First-principles data

Compound; Space group; Method; Remark; Result
Sc3Ag2Al; P-3m1; PET-OMAD-S (machine-learned potential); -; "volume of the unit cell 115.7 Å³; number of atoms in the cell 6"
MgAl2O4; Cmce; GGA-PBEsol; -; "cell volume 288.2 Å³; number of atoms in the cell 28; volume per atom 10.29 Å³"
Ta11W3Pt2Se2; P4mm; r2SCAN+rVV10; -; volume of the conventional unit cell (Z = 1) 315.0 Å³
SrVO3F; Pnma; r²SCAN; -; "cell volume V 368.2 Å³; number of atoms in the cell 24"
MgMn2Al; Fm-3m; r²SCAN; -; unit cell volume (16 atoms) 250.2 Å³
SrCaPb; Pnma; r²SCAN; -; "unit cell volume (Z = 4) 428.8 Å³; volume per atom 35.73 Å³"
K4AgCu3F12; Im-3m; r²SCAN; -; unit cell volume (40 atoms) 556.0 Å³
Cs4HfZrI8Br4; C2/m; PET-OMat-S+D3(BJ) (machine-learned potential); -; "conventional cell volume 1484 Å³; number of formula units Z 2"
paratellurite (TeO2); -; GGA-PBE; -; "volume of the conventional unit cell (12 atoms) 191.2 Å³; volume per atom 15.93 Å³"
Hf3Zn2In; P4/mmm; HSE06; -; "conventional cell volume 115.5 Å³; number of formula units Z 1"
Sr3O2(O2); C2/m; r²SCAN; -; unit cell volume (Z = 2) 224.8 Å³
TaW2B6; R-3m; PET-OMAD-S (machine-learned potential); -; "cell volume (hexagonal axes, Z = 3) 237.9 Å³; volume per atom 8.812 Å³"
SrGaO(BO3); P-6; r²SCAN; -; "volume of the conventional unit cell 82.67 Å³; number of atoms in the cell 7; volume per atom 11.81 Å³"
Hf2Fe; Fd-3m; r²SCAN; -; cell volume (Z = 32) 1752 Å³
Co2PtGa3; P4/mmm; r2SCAN+rVV10; -; "unit cell volume 74.91 Å³; number of formula units Z 1; volume per atom 12.48 Å³"
Sr2ScWS3O3; Cm; HSE06; -; "unit cell volume 356.1 Å³; number of atoms in the cell 20"
Cd2HgTe3; Cc; r2SCAN+D3(BJ); -; "unit cell volume 832.3 Å³; number of formula units Z 4"
WO3; P31m; HSE06; -; "unit cell volume (Z = 3) 180.6 Å³; volume per atom 15.05 Å³"
La2Al2Te; R-3m; LDA; -; "unit cell volume (hexagonal axes, Z = 3) 407.9 Å³; volume per atom 27.19 Å³"
HfZrSnTe6; P3m1; LDA; -; cell volume (Z = 1) 256.2 Å³
At2BrCl5; Cm; HSE06+D3(BJ); doubtful: it relaxed to a cell whose proportions differ from the given one's by over 8%; "conventional cell volume 506.6 Å³; number of formula units Z 2"
ZnTe; F-43m; r²SCAN; -; unit cell volume (Z = 4) 228.4 Å³
Sc4RhAl3; P4/mmm; r²SCAN; -; "unit cell volume 148.3 Å³; number of atoms in the cell 8"
Y3Co5B2; P4/mbm; r²SCAN; -; "unit-cell volume 279.6 Å³; number of formula units Z 2"